Computed values

Formula & System & Theory & T_N (HSE06, fit to magnetic configurations) [K] & observed \\
\hline
alpha-O4Sr2V & transition: Néel & HSE06 fit to orders, Monte Carlo & 73 & Néel temperature = 8 K (K2NiF4 type, powder, muon spin rotation) \\